DFT results

formula	space group	method	result
C12H24MnN10O10	P-1	r2SCAN+rVV10	shear modulus 9.3 GPa; modulus of elasticity 24.1 GPa; Poisson's ratio 0.30; mass density 1.76 g/cm^3; B 16.1 GPa; A^U 6.1
ScGa3O6	No. 11	r²SCAN	shear modulus 74 GPa; modulus of elasticity 193 GPa